DFT results

Ag$_2$SiTe$_2$Se (space group Cmc2$_1$) by r²SCAN+rVV10 and r²SCAN => mean longitudinal polar phonon 22 meV
ordered ZrSe$_{0.5}$S$_{1.5}$ (space group C2/m) by r²SCAN+rVV10 and r²SCAN => mean longitudinal polar phonon 35 meV
smirnite (Bi$_2$O$_5$Te) by r²SCAN+rVV10 and r²SCAN => mean longitudinal polar phonon 38 meV
Ti$_3$Bi$_2$La$_2$O$_{12}$ (space group Fmm2) by r2SCAN => mean longitudinal polar phonon 63 meV
ZnSe2O5 (space group C2/c) by r2SCAN => mean longitudinal polar phonon 49 meV
Y$_2$S$_3$ (space group Pnma) by r2SCAN => mean longitudinal polar phonon 40 meV
Ba2Zn2O2TeSe (space group P3m1) by r2SCAN => mean longitudinal polar phonon 32 meV
PdGeSe$_3$ (space group C2/m) by r²SCAN+rVV10 and r²SCAN => mean longitudinal polar phonon 29 meV
AlAsS$_4$ (space group I222) by r²SCAN+rVV10 and r²SCAN => mean longitudinal polar phonon 50 meV
ordered Ba$_{0.5}$Sr$_{0.5}$Te (space group R$\bar{3}$m) by r²SCAN+rVV10 and r²SCAN => mean longitudinal polar phonon 19 meV
La$_2$Se$_2$S (space group Cmc2$_1$) by r²SCAN+rVV10 and r²SCAN => mean longitudinal polar phonon 26 meV
PtGeS (space group Pca2$_1$) by r2SCAN => mean longitudinal polar phonon 30 meV
BPSe$_4$ (space group I$\bar{4}$) by r2SCAN => mean longitudinal polar phonon 42 meV
Bi$_4$Au$_3$La$_3$ (space group I$\bar{4}$3d) by r²SCAN+rVV10 and r²SCAN => mean longitudinal polar phonon 13 meV
AlMg$_2$AgSe$_4$ (space group I$\bar{4}$2m) by r²SCAN+rVV10 and r²SCAN => mean longitudinal polar phonon 39 meV
TaCu$_3$Te$_3$S (space group R3m) by r²SCAN+rVV10 and r²SCAN => mean longitudinal polar phonon 26 meV